First-principles data

formula & space group & method & result \\
\hline
rhombohedral CaTi(SO$_{4}$)$_{3}$ & #161 & r2SCAN & EFG V$_{zz}$ (Ca) 2.01 ×10²¹ V/m²; Ca quadrupolar asymmetry parameter η$_{Q}$ 0.00; Ca NQCC (absolute value) 1.98 MHz; highest nuclear quadrupole resonance frequency of calcium 0.425 MHz; EFG V$_{zz}$ (Ti) -0.94 ×10²¹ V/m²; Ti quadrupolar asymmetry parameter η$_{Q}$ 0.00 \\
pyrochlore Lu$_{2}$Sn$_{2}$O$_{7}$ & - & r2SCAN & Lu RMS displacement per axis at 0 K 0.033 Å; Sn RMS displacement per axis at 0 K 0.028 Å; O RMS displacement per axis at 0 K 0.055 Å \\
rhombohedral Li$_{7}$BiO$_{6}$ & #146 & r2SCAN & volume per atom 9.7 Å³/atom \\
tetragonal WPt$_{12}$Ga$_{3}$ & #123 & r2SCAN & enthalpy of formation -0.42 eV per atom \\